Within r2SCAN+rVV10, C12H24N3O12Sm (R3) is found to have a unit cell volume (hexagonal axes) of 1320 Å³, a number of atoms in the cell of 156 and a volume per atom of 8.460 Å³.
Within r2SCAN+rVV10, ZnTmCsSe3 (#63) is found to have a unit cell volume (Z = 4) of 693.8 Å³.
La5Si3 (#193) was studied in r2SCAN+rVV10, where its unit cell volume (Z = 2) equals 476.2 Å³ and its volume per atom equals 29.76 Å³.
NbCsS2 (#194) was studied in r2SCAN, where its unit cell volume (8 atoms) equals 181.2 Å³.
MgKCsSe2 (#115) was studied in LDA, where its unit cell volume equals 161.4 Å³ and its number of formula units Z equals 1.
Within r2SCAN, VO (#148) is found to have a unit cell volume (hexagonal axes) of 362.2 Å³ and a number of atoms in the cell of 36.
Within r2SCAN, AgBSe2 (Pna21) is found to have a unit cell volume (Z = 4) of 309.6 Å³.
Al3Pt4Ti (#123) was studied in r2SCAN+SOC, where its unit cell volume equals 118.1 Å³ and its number of formula units Z equals 1.
Bi2Sb2SeTe5 (#12) was studied in rev-vdW-DF2, where its unit cell volume equals 658.0 Å³, its number of formula units Z equals 2 and its volume per atom equals 32.90 Å³.
CuI (#55) was studied in r2SCAN+rVV10, where its unit cell volume (16 atoms) equals 418.9 Å³.
Within r2SCAN+U, V4NaO8 (#8) is found to have a unit cell volume of 289.1 Å³, a number of formula units Z of 2 and a volume per atom of 11.12 Å³.
Pb2SSe (P4/nmm) was studied in r2SCAN+SOC, where its unit cell volume equals 223.5 Å³, its number of formula units Z equals 2 and its volume per atom equals 27.94 Å³.
PbAgLa (#186) was studied in PET-OMAD-S (machine-learned potential), where its unit cell volume (6 atoms) equals 159.1 Å³.
Ba3Al2Si2 (Immm) was studied in PET-OMAD-S (machine-learned potential), where its unit cell volume (14 atoms) equals 423.0 Å³ and its volume per atom equals 30.21 Å³.
LaGeAl3 (I4mm) was studied in PBEsol, where its unit cell volume equals 202.8 Å³ and its number of formula units Z equals 2.
Within PBEsol, InHfMgC (#187) is found to have a unit cell volume of 140.9 Å³ and a number of atoms in the cell of 8.